Mg2CdBr6 (C2/m) by HSE06+D3 => mean distance from the Br site to its 3 nearest neighbours 2.712 Å